According to r²SCAN+rVV10, Sc4Se5 [C2/m] has a unit-cell volume (Z = 12) of 2379 Å³ and a volume per atom of 22.03 Å³.

At the r²SCAN level, PbSc3Te6 [C2/m] shows a cell volume (40 atoms) of 1376 Å³.

At the PET-OMAD-S (machine-learned potential) level, Ge2SSe [Pmm2] shows a unit-cell volume of 83.17 Å³, a number of formula units Z of 1 and a volume per atom of 20.79 Å³.

At the r²SCAN level, Al2 O4 Sn1 [Ama2, No. 40] shows a unit cell volume of 393.4 Å³ and a number of formula units Z of 4.

At the r²SCAN level, Mg2 Rh1 Sb1 [Fm-3m, No. 225] shows a conventional cell volume (16 atoms) of 292.3 Å³ and a volume per atom of 18.27 Å³.

At the r²SCAN+rVV10 level, Br6 Gd1 Na3 [P2_1/c, No. 14] shows a unit cell volume of 578.8 Å³ and a number of atoms in the cell of 20.

According to r²SCAN, Cu2 Ga1 Se4 Tl1 [I-4, No. 82] has a cell volume of 379.2 Å³ and a number of atoms in the cell of 16.

At the LDA level, cubic tantalum(III) nitride shows a conventional cell volume of 82.38 Å³ and a number of atoms in the cell of 8.